CePt3 in Pm-3m by DFT (r2SCAN) -> cerium 5d occupation number per atom 2.6, centre of gravity of the occupied Ce 5d states with respect to the Fermi energy -4.21 eV, cerium 4f occupation number per atom 1.0, centre of gravity of the occupied Ce 4f states with respect to the Fermi energy -2.13 eV, platinum 5d occupation number per atom 8.9, centre of gravity of the occupied Pt 5d states with respect to the Fermi energy -3.67 eV
Ga2GeSb in I-42d by r²SCAN+rVV10 -> formation enthalpy -0.01 eV per atom
cubic K2SnCl6(100) on top of cubic RbBr(100) by r²SCAN+rVV10 -> work of separation W_sep 0.168 J m⁻², shortest nearest-neighbor distance across the interface 3.15 Å, potential step due to the interface dipole 0.150 eV
Fe2NiIr intermetallic in Pmmm by DFT (r2SCAN) -> mean atomic volume 12.6 Å3/atom